{"compound": "barium nickel trioxide", "space_group": "P6₃mc", "system": "biaxial ε_∥ = +1%, (10-10) plane", "method": "HSE06+BSE", "first bright exciton energy E_X [eV]": 2.681}
{"compound": "CaPdF₆", "space_group": "R-3", "method": "G0W0+BSE", "first bright exciton energy E_X [eV]": 5.042}
{"compound": "PtRbCsH₂", "space_group": "R3m", "method": "HSE06+BSE", "first bright exciton energy E_X [eV]": 1.880}
{"compound": "HfPd2O6", "space_group": "P-31m", "method": "HSE06+BSE", "first bright exciton energy E_X [eV]": 2.549}